Calculated properties

When Co$_4$AlSi$_3$Ge$_4$ [I-42m] is calculated with r2SCAN meta-GGA, the unit-cell volume (Z = 2) is 328.8 Å³ and the volume per atom is 13.70 Å³.

We ran r2SCAN meta-GGA on MgCdZn$_3$Se$_5$ [R3m] and found that its unit-cell volume (hexagonal axes) is 738.4 Å³ and its number of formula units Z is 3.

We ran r2SCAN+rVV10 on CsNaLiBr$_3$ [Cmcm] and found that its unit-cell volume is 734.4 Å³ and its number of atoms in the cell is 24.

When CuIn$_5$Se$_8$ [C2] is calculated with r2SCAN+rVV10, the unit-cell volume (Z = 2) is 767.5 Å³.

When Mg$_4$CGe [P4/mmm] is calculated with DFT (PBEsol), the unit-cell volume (6 atoms) is 103.7 Å³ and the volume per atom is 17.28 Å³.

We ran SevenNet-l3i5 (machine-learned potential) on Li2SnF6 [P-31m] and found that its unit-cell volume (Z = 1) is 102.5 Å³ and its volume per atom is 11.39 Å³.

We ran r2SCAN meta-GGA on Nb2Si [Pnma] and found that its unit-cell volume is 198.0 Å³ and its number of formula units Z is 4.

We ran r2SCAN meta-GGA on Y$_3$Ru$_2$Ag [P4/mmm] and found that its unit-cell volume is 126.2 Å³ and its number of formula units Z is 1.